First-principles data

When Zr3Si2 in P4/mbm is calculated with r²SCAN, the Zr 4d PDOS at E_F (states/eV/Zr atom) is 1.04 and the Si 3p PDOS at E_F (states/eV/Si atom) is 0.15.
We ran r²SCAN on Ba2CaGa in P4/mmm and found that its size of the Ca NMR quadrupolar coupling C_Q is 1.16 MHz, its highest Ca NQR frequency is 0.249 MHz, its gallium electric field gradient (V_zz) is -1.88 ×10²¹ V/m², its Ga-site field-gradient asymmetry parameter is 0.00, its size of the Ga NMR quadrupolar coupling C_Q is 7.77 MHz and its highest Ga NQR frequency is 3.88 MHz.